Calculated properties

Formula	Symmetry	Theory	Remark	Total spin moment [μB/formula unit]
LuMg2O5Tl	P63/mmc	r2SCAN	-	0.00
Mn2CoP2	P42/nmc	r2SCAN	-	0.00
Mn4Fe2BeAl	Pmm2	r2SCAN+rVV10	-	0.00
Bi10Se3	R-3m	HSE06+D3	-	0.00
BiGeSbO6	P312	HSE06	-	0.00
CoMg2MoO6	R3	r2SCAN+U	-	0.00
Al5FeGaY2	I4mm	LDA	doubtful; another spin order may be lower	0.51
FeMoO3	C2/m	r2SCAN+U	-	2.0
gadolinium orthochromite	Cmcm	r2SCAN+U	-	4.0
F4Lu2Se	R-3m	r2SCAN	-	0.00
BaIn2Pt2	I4/mmm	r2SCAN	-	0.00
Bi2CaFeO6	R3	PBEsol	other calculations of this phase find no net moment	2.0